First-principles data

PET-OMAD-S (machine-learned potential) gives In8Ga4Sb5P7 (C2) a volume of the unit cell (48 atoms) of 1293 Å³.
MACE-MPA-0 (machine-learned potential) gives minrecordite CaZnC2O6 a volume of the unit cell (hexagonal axes) of 335.2 Å³ and a number of atoms in the cell of 30.